Computed values

With DFT-r2SCAN, we obtain for the 237Np Mössbauer spectrum of EuNp(PO4)2 [P-1] a Np isomer shift relative to NpAl₂ of 19 mm/s. With r²SCAN+rVV10, we obtain for Np-237 Mossbauer data on PuBr3-type neptunium(III) bromide a Np isomer shift relative to NpAl₂ of 31 mm/s. With r²SCAN+rVV10, we obtain for Np-237 Mossbauer data on barium silver neptunium sulfide Ba₂Ag₂NpS₅ [C2/m] a Np isomer shift relative to NpAl₂ of 1 mm/s. Calculations on Np-237 Mossbauer data on cesium barium neptunium oxide CsBa₂NpO₅ [Immm] with DFT-r2SCAN yield a Np isomer shift relative to NpAl₂ of -37 mm/s. Calculations on the 237Np Mössbauer spectrum of Tl3NpS3 [P21/m] with r²SCAN+rVV10 yield a Np isomer shift relative to NpAl₂ of 18 mm/s. Calculations on Np-237 Mossbauer data on neptunium vanadium fluoride NpVF₆ [Fm3̄m] with DFT-r2SCAN yield a Np isomer shift relative to NpAl₂ of 2 mm/s and an eQV_zz(Np) of 0.00 mm/s.